Simulation summary

With hybrid DFT (HSE06), we obtain for Tl2MgF4 (I4/mmm) a calculated direct gap Eg,dir of 4.813 eV.
Calculations on La2CuFeO6 (R-3) with hybrid DFT (HSE06) yield a double refraction at 193 nm calculated from HSE06 hybrid-functional bands of 0.002 and a refractive index n at 193 nm from the HSE06 band structure of 2.00.